Simulation summary

[GGA-PBEsol] Hf3VO8 in C2/m: conventional cell volume = 282.4 Å³, number of atoms in the cell = 24, volume per atom = 11.77 Å³
[PET-MAD-S 1.6 (machine-learned potential)] Rb4In4Po3Te in Cm: volume of the conventional unit cell = 984.7 Å³, number of atoms in the cell = 24
[r²SCAN] BaAu2In2 in #62: volume of the conventional unit cell (Z = 4) = 525.0 Å³
[LDA] TiNbCr4 in F-43m: conventional cell volume = 308.8 Å³, number of formula units Z = 4
[r2SCAN+U] MoP3O9 in Cc: cell volume (Z = 12) = 2047 Å³
[r²SCAN] MgRuIn in #47: unit cell volume = 61.10 Å³, number of formula units Z = 1
[r²SCAN] HfTa2Sn3 in C2/m: unit cell volume = 2018 Å³, number of atoms in the cell = 96, volume per atom = 21.02 Å³
[GGA-PBEsol] YSn2 in #64: conventional cell volume = 620.5 Å³, number of atoms in the cell = 24
[GGA-PBEsol] PdGa2 in I4/mcm: unit cell volume = 193.3 Å³, number of formula units Z = 4
[GGA-PBE] LuHfNbAl in Pmm2: unit cell volume = 83.88 Å³, number of atoms in the cell = 4, volume per atom = 20.97 Å³
[r2SCAN0] TlMgScF6 in #216: cell volume = 526.3 Å³, number of formula units Z = 4
[CHGNet 0.3.0 (machine-learned potential)] SrCu2Sb2 in #129: unit cell volume = 227.8 Å³, number of formula units Z = 2